Simulation summary

zinc(II) selenide, +1% biaxial strain in the (111) plane
functional: AM05
strain energy per atom: 1.587 meV/atom
average of the two in-plane principal stresses (tension taken as positive): 1.251 GPa

Na2O (Fm-3m)
functional: the Bethe-Salpeter equation (on r2SCAN's bands)
E_b^BSE (lowest singlet exciton): 0.637 eV
E(first bright exciton) − E(S_1): 0.000 meV
total oscillator strength of the first bright excitonic transition: 3.64 per nm³
oscillator strength of the first bright exciton along its strongest polarization direction: 3.6 per nm³
singlet–triplet energy gap ΔE_ST: 97.5 meV

Ba3SrTe4 (No. 221)
functional: GGA-PBEsol
ρ: 5.161 g cm⁻³
mean nearest-neighbour distance: 3.438 Å
lattice parameter along the a axis: 6.875 Å
average nearest-neighbor distance around Ba (CN = 6): 3.438 Å
average nearest-neighbor distance around Sr (CN = 6): 3.438 Å

C15 LuCo2
functional: r²SCAN
net magnetization: 0.73 μ_B/atom

KYSi (No. 129)
functional: r²SCAN
net magnetization: 0.00 μ_B/atom

LuMgPd (P-62m)
functional: r²SCAN
formation enthalpy: -0.68 eV per atom

Ra2LuNbO6 (Fm-3m)
functional: DD-r2SCANH with spin-orbit coupling
theoretical band-gap energy: 5.25 eV

B1 calcium selenide, +1.5% uniaxial strain along [001]
functional: HSE06
theoretical band-gap energy: 3.05 eV
lab value: unstrained CaSe (NaCl type, Fm-3m): band gap 3.85 eV (single crystal, 2 K, indirect, X conduction band to Γ valence band)

NbSiBr8 (No. 12)
functional: r2SCAN+rVV10
ρ: 3.70 g cm⁻³
energy above the convex hull of competing phases: 28 meV/atom
atomisation energy per atom: 3.29 eV per atom

SClF (No. 4)
functional: r2SCAN+D4
net magnetization: 0.00 μ_B/atom

CsCa2V3O10 (No. 123)
functional: r²SCAN
net magnetization: 0.00 μ_B/atom

zinc-blende boron phosphide, +2.4% uniaxial strain along [001]
functional: PET-MAD-S 1.6+D3(BJ) (machine-learned potential)
strain energy per atom: 6.343 meV/atom
σ (uniaxial, tension positive): 7.347 GPa